We ran DFT (r2SCAN) on SnFe2F6 in P42/mnm and found that its magnetic moment is 0.00 μB/formula unit.
When LiCoWCl6 in P2 is calculated with r²SCAN+U, the magnetic moment is 0.00 μB/formula unit.
We ran DFT (r2SCAN) on La2Ru2Sn in C2/c and found that its magnetic moment is 0.00 μB/formula unit.
When Fe11Si5 in Pm-3m is calculated with DFT (r2SCAN), the magnetic moment is 15.88 μB/formula unit.
We ran r²SCAN+rVV10 on tetragonal SrWO4 and found that its magnetic moment is 0.00 μB/formula unit.
We ran DFT (r2SCAN) on Sr4IrPt3P4 in R3 and found that its magnetic moment is 0.00 μB/formula unit.
When AuAlSe2 in P-4m2 is calculated with r²SCAN+rVV10, the magnetic moment is 0.00 μB/formula unit.
When CsBa2Bi2O7 in I4/mmm is calculated with DFT-PBEsol, the magnetic moment is 0.00 μB/formula unit.
When Ti2Co3Al in P4/mmm is calculated with DFT-PBEsol (remark: another spin order may be lower), the magnetic moment is 1.78 μB/formula unit.
We ran DFT (r2SCAN) on CeFe8Ni4 in C2/m and found that its magnetic moment is 23.54 μB/formula unit.
When Zr3TcHg2 in P4/mmm is calculated with DFT (r2SCAN), the magnetic moment is 0.00 μB/formula unit.
When MgB2C2 in Pnnm is calculated with hybrid DFT (HSE06), the magnetic moment is 0.00 μB/formula unit.